| Crystal | Theory | Remark | Inverse interface capacitance with both electronic and lattice screening [m²/F] | Additional equivalent oxide thickness (EOT) including ionic relaxation [angstrom] |
|---|---|---|---|---|
| Au(110) with a cubic HfO2(110) (distorted by relaxation) overlayer | r2SCAN+rVV10 | it rests on a soft mode; an idealized interface; this method failed its lab check | -0.5 | -0.2 |
| graphene with a rhombohedral Ga2O3(0001) overlayer | r2SCAN+rVV10 | an idealized interface; this method failed its lab check | 1.3 | 0.5 |